| compound | symmetry | theory | result |
|---|---|---|---|
| Ca8PtN4 | F-43m, no. 216 | r2SCAN meta-GGA | hole Frohlich coupling 0.379; hole polaron binding 16 meV; mean longitudinal polar phonon 43 meV |
| Ca2ZnWO6 | C2/m, no. 12 | r2SCAN meta-GGA | hole Frohlich coupling 2.83; hole polaron binding 189 meV; mean longitudinal polar phonon 63 meV |
| Ca2ZrTiSi2O10 | P-1, no. 2 | r2SCAN meta-GGA | hole Frohlich coupling 5.94; mean longitudinal polar phonon 78 meV |
| RbTbCdTe3 | Cmcm, no. 63 | r2SCAN+rVV10 and r2SCAN | hole Frohlich coupling 1.62; hole polaron binding 27 meV; hole polaron mass 0.59 m_e; mean longitudinal polar phonon 17 meV |
| Mg3Sb2 | P-3m1, no. 164 | r2SCAN+rVV10 and r2SCAN | hole Frohlich coupling 0.690; hole polaron binding 19 meV; hole polaron mass 0.29 m_e; mean longitudinal polar phonon 27 meV |
| monoclinic LaPO4 | - | r2SCAN meta-GGA | hole Frohlich coupling 6.01; mean longitudinal polar phonon 56 meV |
| NaSmTiO4 | P4/nmm | r2SCAN meta-GGA | hole Frohlich coupling 7.84; mean longitudinal polar phonon 64 meV |
| Cs2CdCr4O14·2H2O | P-1 | r2SCAN meta-GGA | hole Frohlich coupling 10.5; mean longitudinal polar phonon 31 meV |
| GaVO4 | Pnc2, no. 30 | r2SCAN meta-GGA | hole Frohlich coupling 3.23; hole polaron binding 266 meV; mean longitudinal polar phonon 78 meV |
| TlHPO3 | P21/c | r2SCAN meta-GGA | hole Frohlich coupling 7.98; mean longitudinal polar phonon 30 meV |